DFT results

| crystal | symmetry | functional | ε$_{1}$ at 633 nm | imaginary relative permittivity (2nk) at 633 nm |
|---|---|---|---|---|
| Sr$_{3}$GaAl$_{3}$ | C2/m, No. 12 | r2SCAN | 0.41 | 16 |
| Zr$_{3}$AuC | Cmcm, No. 63 | r2SCAN | -2.4 | 17 |
| SrCu3Ge2 | C2/m | r2SCAN | -3.6 | 14 |
| Ba$_{2}$Ag$_{5}$In$_{4}$ | Fmmm, No. 69 | r2SCAN | -8.1 | 19 |
| HfZr$_{2}$C$_{3}$ | P$\bar{3}$m1, No. 164 | r2SCAN | 3.4 | 15 |
| Rh$_{2}$Au$_{2}$Zn$_{3}$ | R$\bar{3}$m, No. 166 | r2SCAN | -5.4 | 22 |
| Zr$_{4}$AgIn$_{3}$ | I4/mmm, No. 139 | r2SCAN | 1.6 | 13 |
| Rh7In3 | C2/m | r2SCAN | -12 | 24 |
| Sc$_{2}$CuGa$_{2}$ | P4/mbm, No. 127 | r2SCAN | -2.0 | 19 |
| MgPdPt$_{4}$ | P2$_{1}$/m, No. 11 | r2SCAN | -15 | 19 |
| YbIr$_{2}$Si$_{2}$ | I4/mmm, No. 139 | r2SCAN | 0.66 | 13 |
| Pd$_{3}$CuAu$_{12}$ | P4/mmm, No. 123 | r2SCAN | -7.6 | 12 |
| BiMn$_{6}$O$_{8}$(PO$_{4}$) | F$\bar{4}$3m, No. 216 | r²SCAN+U | 5.3 | 0.53 |
| Cu$_{5}$Ag$_{3}$ | P4/mmm, No. 123 | r2SCAN | -13 | 5.8 |
| Pu3PbH | Pm-3m | r2SCAN | 3.3 | 24 |
| Zr4Si3Sb5 | P-4m2 | r2SCAN | 17 | 21 |
| YTiCo$_{2}$ | P4/mmm, No. 123 | r2SCAN | 8.0 | 23 |
| Au$_{2}$InSb | P$\bar{6}$m2, No. 187 | r2SCAN | -17 | 34 |
| plutonium hexaboride | Pm$\bar{3}$m, No. 221 | r2SCAN | 2.8 | 9.4 |
| TaMo$_{7}$ | Pmmm, No. 47 | r2SCAN | 0.12 | 29 |
| In2GaF6 | C2/m | r2SCAN | 0.78 | 0.12 |